Simulation summary

alpha-GaN, Fe_Ga–O_N
functional: HSE06 hybrid DFT
remark: shallow levels aren't counted
highest stable charge: 1 e
lowest stable charge: 0 e

θ-Al2O3, Hf_Al–N_O
functional: HSE06 hybrid DFT
remark: the host may rearrange around Hf_Al–N_O(+3); shallow levels aren't counted
highest stable charge: 3 e